Computed values

When barium platinate (Cmcm, no. 63) is calculated with DFT (LDA), the conventional cell volume (Z = 4) is 264.1 Å³. We ran DFT-PBE on W3Al (Pm-3n, no. 223) and found that its volume of the conventional unit cell is 125.0 Å³, its number of atoms in the cell is 8 and its volume per atom is 15.62 Å³.